Calculated properties

* KNaTl2Cl4 in P2/m, monoclinic: r2SCAN+rVV10 shifted to the HSE06 gap threshold energy for direct absorption of 1 per micrometer 4.43 eV, calculated E_onset − E_g 0.44 eV, threshold energy for direct absorption of 10 per micrometer 4.98 eV, direct contribution to the absorption coefficient at 589 nm 0.00 per μm, maximum theoretical PV efficiency for a 0.5-micrometer-thick absorber (direct absorption only) 0.0 %
* MgMnCl4 in R-3m, rhombohedral: r2SCAN+U+rVV10 shifted to the HSE06 gap threshold energy for direct absorption of 1 per micrometer 6.16 eV, calculated E_onset − E_g 1.58 eV, threshold energy for direct absorption of 10 per micrometer 6.58 eV, direct contribution to the absorption coefficient at 589 nm 0.00 per μm, maximum theoretical PV efficiency for a 0.5-micrometer-thick absorber (direct absorption only) 0.0 %